DFT-PBEsol gives MgCd2ZnCo2O6 (Cm) (remark: another spin order may be lower) a total spin moment of 6.15 μB per formula unit.